Computed values

compound & symmetry & case & theory & remark & result \\
\hline
tetragonal Sr₂ZnMoO₆ & - & H in an interstitial position & r2SCAN with HSE06 band edges & further charges may be stable & emission width at 300 K (hole capture at charge 0) 0.61 eV \\
C₈H₁₈MnN₁₆O₆ & P-1, no. 2 & - & r2SCAN+rVV10 & - & magnetisation 0.13 T \\
Gd₂Re₂C₃ & C2/m, no. 12 & - & r²SCAN & - & sizes of spin moments (with spin-orbit coupling, Gd) 6.92 μB \\
AgCuCdSnSe₄ & I-4, no. 82 & temp. 300 K & r2SCAN+rVV10 & - & lattice thermal conductivity 1.3 W/(m K); isotopically pure lattice thermal conductivity 1.3 W/(m K); lattice thermal conductivity in 100 nm grains 0.89 W/(m K); lattice thermal diffusivity 0.84 mm²/s; isochoric heat capacity 1.54 MJ/(m³ K); heat capacity weighted anharmonic linewidth percent of frequency 4.6 \\
CdIn2S4 & Fd-3m & at 300 K & r²SCAN & - & frequency below which heat is carried (50%) 30 cm-1; frequency below which heat is carried (90%) 99 cm-1 \\
Mg₅Pt₃ & I4/mcm, no. 140 & (101) surface plane, 9.4 Å slab & r²SCAN & - & mean distance to the nearest neighbour 2.632 Å; distance between the film's outermost nuclei 8.683 Å; shortest distance between two atoms 2.534 Å \\
Nb4MoGe3 & I4/mcm & - & PET-MAD-S 1.6 (machine-learned potential) & without LO-TO splitting & highest zone-center phonon frequency 301 cm-1 \\
BaSr₅Ga₆ & Cm, no. 8 & - & PET-OMAD-S (machine-learned potential) & - & bulk modulus 26 GPa \\
HgCd₂Te₂Se & Cmc2₁, no. 36 & substitutional N on the Te site & HSE06 & - & transition level above valence band (0/-1) 0.03 eV; transition level below conduction band (0/-1) 0.98 eV \\
fcc Au(100)/β-In₂S₃(001) interface & - & - & r2SCAN+rVV10 & this method failed a lab check: work of separation & work of separation 0.920 J/m² \\
GdRh2 & Fd-3m & - & r²SCAN & - & plasma frequency 3.52 eV; rms Fermi velocity 4.13 ×10⁵ m/s; resistivity times mean free path 18.3 ×10⁻¹⁶ Ω m²; spin polarisation of current -41 % \\
La2Ag4Zn3In & P-4m2 & - & r²SCAN & - & colour CIELAB (L*) 82; colour CIELAB (a*) 1; colour CIELAB (b*) 9; colour CIELAB (C*) 10 \\
K2NiF4-type Sr₂HfO₄ & - & Hf-on-Sr antisite & HSE06 & further charges may be stable; The perfect crystal gains by a distortion that a defect or a carrier set off in another calculation, so it is probably unstable at 0 K, and these numbers are for the undistorted form; From another starting structure this defect rearranged the whole cell, so a lower form exists, its energies are upper limits, and its levels may be wrong & transition level above valence band (+2/0) 4.34 eV; transition level below conduction band (+2/0) 0.92 eV \\
amorphous AlN & - & Te on Al's site, mean over sites & HSE06 & this method failed its lab check in oxides; a learned potential made the glass & transition level below conduction band (+3/+1) 3.24 eV \\
PdSnS3 & C2/m & - & HSE06 + SOC & - & undoped conductivity over relaxation time (900 K) 3e-05 ×10¹⁸ per Ω m s \\
Cu2In2SeS3 & C2 & F on Se's site & r2SCAN with HSE06 band edges & further charges may be stable & transition level above valence band (+1/-1) 1.03 eV; transition level below conduction band (+1/-1) 0.05 eV \\
Mn₂VO₆ & P4₂/mnm, no. 136 & temp. 300 K & r2SCAN+U & - & lattice thermal conductivity within one 100 nm grain (a) 13 W/(m K); lattice thermal conductivity within one 100 nm grain (b) 13 W/(m K); lattice thermal conductivity within one 100 nm grain (c) 21 W/(m K) \\
Li₅Mg₇ & C2/m, no. 12 & - & r²SCAN & - & width of hyperbolic range 0.00 eV; mean interband ε2 from 800 to 2500 nm 16 \\
Ba₄SiGeO₈ & Pmn2₁, no. 31 & pressure: 4 GPa & HSE06 & - & longest distance from Ge to its first shell of neighbours 1.759 Å; change in volume -4.964 % \\
LiCa₂PO & P4/mmm, no. 123 & - & MACE-MPA-0 (machine-learned potential) & - & volume 18 Å³/atom \\
Ba2RuAlO6 & Fm-3m & +1.5% shear strain between [110] and [001] & LDA & not the ground state & density of states within about 0.2 eV of the Fermi level 0.433 states/eV per atom; spin polarisation near the Fermi level 13.97 %; largest spin moment on one atom 1.264 μB \\
CsMnUTe3 & Cmcm & - & r2SCAN+rVV10 & - & states at Fermi level with spin-orbit coupling 0.27 per eV per atom \\
RhTeBr & P3m1, no. 156 & - & vdW-DF2 & - & bulk modulus 28 GPa \\
Cu₂HgGeTe₂Se₂ & C2, no. 5 & temp. 300 K & r2SCAN+rVV10 & - & lattice thermal conductivity within one 100 nm grain (a) 1.0 W/(m K); lattice thermal conductivity within one 100 nm grain (b) 1.2 W/(m K); lattice thermal conductivity within one 100 nm grain (c) 1.2 W/(m K) \\